Q: What does MACE-MPA-0 (machine-learned potential) give for orthorhombic Ba2Cu3S5 (Cmmm)?
A: The frequency of the lowest Γ-point optical mode (negative values denote imaginary frequencies) is 17.88 cm^-1.

Q: What does LDA give for rhombohedral Ge3Si5 (R3m)?
A: The frequency of the lowest Γ-point optical mode (negative values denote imaginary frequencies) is 61.85 cm^-1.

Task: estimate the r²SCAN result for orthorhombic Hf2ZrN (Cmmm) (+1.2% [010] uniaxial strain).
Answer: frequency of the lowest Γ-point optical mode (negative values denote imaginary frequencies) 114.2 cm^-1

Task: estimate the HSE result for monoclinic In5P2As3 (Cm).
Answer: frequency of the lowest Γ-point optical mode (negative values denote imaginary frequencies) 53.67 cm^-1

Task: estimate the PET-MAD-S 1.6 (machine-learned potential) result for rhombohedral Na2Li2CaP2 (R-3m).
Answer: frequency of the lowest Γ-point optical mode (negative values denote imaginary frequencies) 136.5 cm^-1

Q: What does r²SCAN give for cubic TiRuAl2 (F-43m) (P = 12 GPa)?
A: The frequency of the lowest Γ-point optical mode (negative values denote imaginary frequencies) is 226.1 cm^-1, the mean κ_lat (T = 300 K) is 23.56 W m-1 K-1 and the lattice thermal conductivity (κ_xx + κ_yy + κ_zz)/3 at 300 K with one isotope per element is 24.68 W m-1 K-1.

Task: estimate the MACE-MPA-0+D3(BJ) (machine-learned potential) result for rhombohedral La6IrO12 (R-3) (+0.8% [0001] uniaxial strain).
Answer: frequency of the lowest Γ-point optical mode (negative values denote imaginary frequencies) 85.12 cm^-1

Q: What does GGA-PBEsol give for CaLa2Ga3 (P4/mmm) (+1.2% uniaxial strain along [001])?
A: The frequency of the lowest Γ-point optical mode (negative values denote imaginary frequencies) is 58.53 cm^-1.